{"compound": "PuLiNaCl6", "space_group": "P-31c, no. 163", "method": "r2SCAN+U", "net magnetic moment μ [μB/atom]": 0.44}
{"compound": "Rb2CuCl4·2H2O", "space_group": "P42/mnm, no. 136", "method": "r2SCAN+U", "net magnetic moment μ [μB/atom]": 0.08}
{"compound": "Ti3CuLa2O10", "space_group": "I-4m2, no. 119", "method": "r2SCAN+U", "net magnetic moment μ [μB/atom]": 0.00}
{"compound": "Gd4CCl6", "space_group": "Pbam, no. 55", "method": "r2SCAN+rVV10", "net magnetic moment μ [μB/atom]": 0.00}
{"compound": "AuBa4Se3", "space_group": "Pmmm, no. 47", "method": "r2SCAN+rVV10", "net magnetic moment μ [μB/atom]": 0.05}
{"compound": "Gd2Ca2O5", "space_group": "C2/m, no. 12", "method": "r2SCAN meta-GGA", "net magnetic moment μ [μB/atom]": 0.00}
{"compound": "Ca6MnO8", "space_group": "Fm-3m", "method": "r2SCAN meta-GGA", "net magnetic moment μ [μB/atom]": 0.00}
{"compound": "Cu5Pt2Mn", "space_group": "Pbam, no. 55", "method": "r2SCAN meta-GGA", "net magnetic moment μ [μB/atom]": 0.00}